titanium vanadium silicide (TiVSi) (Pnma) by r2SCAN => C11 298 GPa, C12 142 GPa, C13 87.5 GPa, C22 222 GPa, C23 113 GPa, C33 359 GPa
YCrO4F (C2/m) by r2SCAN => C46 -0.7 GPa
Ta2Si2O8(SO4) (Cc) by r2SCAN => C44 48.9 GPa, C55 49.9 GPa, C66 55.5 GPa, C15 -3.0 GPa, C25 -16.5 GPa, C35 -11.5 GPa
intermetallic Y3Ag2In4 (C2/m) by r2SCAN => C44 44.6 GPa, C55 32.9 GPa, C66 40.9 GPa, C15 -14.1 GPa, C25 -3.9 GPa, C35 -9.8 GPa
vanadium oxide (VO2) (C2/c) by r2SCAN+U => C11 159 GPa, C12 89.8 GPa, C13 53.5 GPa, C22 280 GPa, C23 105 GPa, C33 241 GPa
Sr7Sb3O2 (I4/mmm) by r2SCAN+rVV10 => C11 87.7 GPa, C12 29.3 GPa, C13 33.7 GPa, C33 59.6 GPa, C44 28.8 GPa, C66 35.2 GPa
BaSr3Zn2 (P4mm) by r2SCAN => C11 39.5 GPa, C12 8.4 GPa, C13 9.2 GPa, C33 32.1 GPa, C44 10.0 GPa, C66 13.3 GPa
Zr10C9 (C2/c) by r2SCAN => C44 158 GPa, C55 163 GPa, C66 160 GPa, C15 0.2 GPa, C25 -5.7 GPa, C35 7.4 GPa